Computed values

According to r2SCAN+D4, Bi₂Sb₂SeTe₅ [No. 10] has a calculated band gap of 0.37 eV.